Computed values

At the r2SCAN level, rhombohedral HgPb3S3Se (R3m) shows a density of 8.024 g/cm³, a mean distance to the nearest neighbour of 2.928 Å, a lattice constant a of 4.196 Å, a lattice constant c of 40.61 Å and a mean distance from the Hg site to its 6 nearest neighbours of 2.832 Å.

According to r2SCAN, rhombohedral PbLaMgTaO6 (R3) has a density of 8.34 g/cm³, an energy above competing phases of 17 meV/atom and a cohesive energy of 6.29 eV/atom.

According to r2SCAN, triclinic Ag2HgSnTeSe3 (P1) has a density of 6.31 g/cm³, an energy above competing phases of 7 meV/atom and a cohesive energy of 2.68 eV/atom.

According to r2SCAN, monoclinic sodium lutetium fluoride (P2_1/m) has a density of 5.62 g/cm³ and a cohesive energy of 5.35 eV/atom.

At the r²SCAN+rVV10 level, monoclinic Th-Os-Sn compound Th2OsSn (P2_1/m) shows a density of 11.84 g/cm³, an energy above competing phases of -7 meV/atom, a cohesive energy of 6.71 eV/atom and a states at Fermi level of 0.74 per eV per atom.

At the r2SCAN level, Ti16Ge5N12 (R3m) shows a density of 5.77 g/cm³, an energy above competing phases of 42 meV/atom, a cohesive energy of 6.13 eV/atom and a states at Fermi level of 0.46 per eV per atom.

At the r2SCAN level, monoclinic Mg5Al6O14 (magnesium aluminum oxide) (P2/m) shows a density of 3.57 g/cm³ and a cohesive energy of 5.95 eV/atom.

At the r2SCAN level, SrLa4Co2 (P-1) shows a density of 5.25 g/cm³.

According to r²SCAN+rVV10, amorphous Hf0.53Zr0.34Ti0.13O2 (remark: a learned potential made the glass) has a density of 7.390 g/cm³, a Young's modulus of 131.755 GPa, a mean coordination of the cations of 6.310, a mean bond length of 2.095 Å and a formation energy of -3.644 eV/atom.

At the r2SCAN level, SrPt2 (Fd-3m) shows a density of 13.27 g/cm³, an energy above competing phases of -74 meV/atom, a cohesive energy of 5.33 eV/atom and a states at Fermi level of 0.67 per eV per atom. As measured, it has a density of 13.65 g/cm³ (Cu2Mg type (C15)).

At the r2SCAN level, cubic Ti3InB (titanium indium boride) (Pm-3m) shows a density of 5.54 g/cm³, an energy above competing phases of 21 meV/atom, a cohesive energy of 5.00 eV/atom and a states at Fermi level of 0.29 per eV per atom.

At the r²SCAN+rVV10 level, trigonal Cs3Eu2F9 (cesium europium fluoride) (P-3m1) shows a density of 4.81 g/cm³, an energy above competing phases of 88 meV/atom and a cohesive energy of 4.58 eV/atom.

According to r2SCAN, tetragonal Co-Pt-Ga compound Co4Pt4Ga (I4/mmm) has a density of 14.91 g/cm³, an energy above competing phases of 111 meV/atom, a cohesive energy of 5.11 eV/atom and a states at Fermi level of 0.57 per eV per atom.

According to r²SCAN+rVV10, amorphous Zn0.65Zr0.28Ga0.07O1.32 (remark: a learned potential made the glass) has a density of 5.55 g/cm³.

At the r2SCAN level, orthorhombic Ag2(NO3)Br (Pnma) shows a density of 5.34 g/cm³. As measured, Ag2(NO3)Br (Pnma) has a density of 5.2 g/cm³ (single crystal).

According to r²SCAN+U, trigonal CsVMo2O8 (cesium vanadium molybdenum oxide) (P-3m1) has a density of 3.68 g/cm³.